Crystal  Space group  System  Functional  r2SCAN energy change on adsorption of N2 without dissociation [eV]
ScMn31Si8B12  Pm  (001) surface  DFT-r2SCAN  -1.82